Calculated properties

cubic LiCo2Si in Fm-3m, no. 225; PBEsol; net magnetic moment μ 0.00 μB per atom
LuWOs2 in Pm-3m; r2SCAN; net magnetic moment μ 0.00 μB per atom
hexagonal Mg2Ti3B2O4 in P-6m2, no. 187; HSE06; net magnetic moment μ 0.00 μB per atom
Sr2Nb2O7 in Cmc21; r2SCAN; net magnetic moment μ 0.00 μB per atom
orthorhombic UTiO5 in Pbcm, no. 57; HSE06+D3; net magnetic moment μ 0.00 μB per atom
trigonal CsNbO2F2 in P31m, no. 157; r²SCAN+rVV10; net magnetic moment μ 0.00 μB per atom
MnFe3Ge2O8 in R3m; r2SCAN; net magnetic moment μ 0.00 μB per atom
orthorhombic NiHgIn4 in Cmmm, no. 65; PBEsol; net magnetic moment μ 0.00 μB per atom
rhombohedral TlYS2 in R-3m, no. 166; r²SCANh; net magnetic moment μ 0.00 μB per atom
tetragonal K2NaMnF6 in I4/mmm, no. 139; r²SCAN+U (remark: the magnetic order is undecided); net magnetic moment μ 0.40 μB per atom
orthorhombic NaMnVO4 in Cmcm, no. 63; PBE; net magnetic moment μ 0.00 μB per atom
Tm6FeBi2 in P-62m; r2SCAN (remark: 4f moments left out); net magnetic moment μ 0.08 μB per atom
tetragonal ThGeTe in P4/nmm, no. 129; r2SCAN; net magnetic moment μ 0.00 μB per atom
tetragonal Nb4VSn2Si in I4/mcm, no. 140; PBE; net magnetic moment μ 0.00 μB per atom
L21 LaCu2In; r2SCAN; net magnetic moment μ 0.00 μB per atom
LaIr2 in Fd-3m; r2SCAN; net magnetic moment μ 0.00 μB per atom
hexagonal TaNbH2Se4 in P-6m2, no. 187; r²SCAN+rVV10; net magnetic moment μ 0.00 μB per atom
orthorhombic Pr4Pt16B3 in Pmm2, no. 25; r²SCAN+rVV10 (remark: 4f moments left out); net magnetic moment μ 0.00 μB per atom
tetragonal CsPbBr2Cl in P4/mmm, no. 123; r²SCAN+rVV10; net magnetic moment μ 0.00 μB per atom
BaHgSn in P63/mmc; r2SCAN; net magnetic moment μ 0.00 μB per atom
tetragonal CuGaSnS4 in I-4, no. 82; r2SCAN; net magnetic moment μ 0.00 μB per atom
LaTi2O5F in Pnma; r2SCAN; net magnetic moment μ 0.00 μB per atom
monoclinic BaAsSe3 in P21/c, no. 14; r²SCAN+rVV10; net magnetic moment μ 0.00 μB per atom
rock-salt SiC in Fm-3m; r2SCAN; net magnetic moment μ 0.00 μB per atom
tetragonal ScAl3 in I4/mmm, no. 139; r2SCAN; net magnetic moment μ 0.00 μB per atom
tetragonal Mg2Ni4GeO8 in I4/mmm, no. 139; r²SCAN+U; net magnetic moment μ 0.00 μB per atom
trigonal YSiI in P-3m1, no. 164; r²SCAN+rVV10; net magnetic moment μ 0.00 μB per atom
rhombohedral CaBiBr2 in R-3m, no. 166; r²SCAN+rVV10; net magnetic moment μ 0.00 μB per atom
rhombohedral LaNi2Si in R-3m, no. 166; r2SCAN; net magnetic moment μ 0.00 μB per atom
rhombohedral CoFeO3 in R-3, no. 148; r²SCAN+rVV10; net magnetic moment μ 0.00 μB per atom
hexagonal KGaSbH in P63mc, no. 186; HSE06; net magnetic moment μ 0.00 μB per atom
Ag2ZnSnS4 in I-4; r²SCAN+rVV10; net magnetic moment μ 0.00 μB per atom